We ran DFT-r2SCAN on triclinic F6 O2 Rb2 in P1 and found that its unit cell volume (10 atoms) is 181.5 Å³.
When monoclinic Ga2 La3 Ni4 in C2/m is calculated with DFT-PBEsol, the unit cell volume is 340.0 Å³ and the number of formula units Z is 2.
When orthorhombic Ag2 Cu3 Sn1 in Amm2 is calculated with DFT-r2SCAN, the cell volume V is 183.3 Å³ and the number of atoms in the cell is 12.
When cubic Bi1 Ca2 O6 Sc1 in Fm-3m is calculated with DFT-HSE06, the cell volume is 541.4 Å³ and the number of atoms in the cell is 40.
We ran HISS on trigonal Ag2 Ca3 P4 Zn2 in P-3m1 and found that its unit-cell volume (Z = 1) is 224.0 Å³ and its volume per atom is 20.36 Å³.
When Ba4AcIn2SnO10 in P4/mmm is calculated with DFT-PBEsol, the unit cell volume is 303.1 Å³ and the number of atoms in the cell is 18.
We ran RPBE on BaY2ZnO5 in Pnma and found that its unit cell volume (Z = 4) is 524.5 Å³.
When baddeleyite-type TiO2 in P21/c is calculated with DFT-r2SCAN, the unit-cell volume (Z = 4) is 116.4 Å³.
When MgReSbBi in I4/mmm is calculated with MACE-MPA-0 (machine-learned potential), the volume of the conventional unit cell is 364.1 Å³ and the number of formula units Z is 4.
We ran PET-OMAD-S (machine-learned potential) on W3Ge2Si4 in Fmm2 and found that its unit cell volume (36 atoms) is 499.9 Å³.
We ran DFT-HSE06 on cubic Al1 Rh1 Ru1 Ti1 in F-43m and found that its unit cell volume (16 atoms) is 218.4 Å³ and its volume per atom is 13.65 Å³.
We ran DFT-r2SCAN on Hg4ZnSe2Te3 in R3m and found that its unit cell volume (hexagonal axes) is 952.2 Å³ and its number of formula units Z is 3.
We ran HISS on trigonal Ge1 P1 Sb2 Sc4 in P-3m1 and found that its cell volume V (8 atoms) is 179.9 Å³.
When hexagonal Rh2 Sn3 in P6_3/mmc is calculated with r2SCAN+D3(BJ)-ATM, the unit cell volume is 202.1 Å³ and the number of formula units Z is 2.
When Y3IrZn2 in P4/mmm is calculated with DFT-r2SCAN, the cell volume V (6 atoms) is 130.3 Å³.
When monoclinic O4 Si1 Ti1 in P2 is calculated with rigid-ion Morse (force field), the unit-cell volume (Z = 3) is 279.7 Å³.